First-principles data

- La2RhSn2 (space group C2/m): DFT-r2SCAN unscreened Drude plasma energy 2.38 eV, lowest principal unscreened plasma frequency 1.54 eV, lowest-energy plasmon 12.88 eV, opaque-surface solar absorptance α_sol 50 %, daylight transmittance of a 10 nm film 28 %, width of the photon-energy range with hyperbolic dispersion 0.00 eV